DFT results

Calculations on tetragonal Cr5Ir4 (I4/mmm) with PBEsol+DMFT yield an electronic heat capacity coefficient γ of 42.021 mJ/(mol K²).